Simulation summary

Task: estimate the r2SCAN meta-GGA result for the potassium sodium aluminum hydride KNaAl₂H₈ [R3̄, no. 148].
Answer: total spin moment 0.00 μB per formula unit

Q: What does r2SCAN meta-GGA give for the Mg-Au compound Mg₂Au₅ [C2/m, no. 12]?
A: The net magnetic moment is 0.00 μB per formula unit.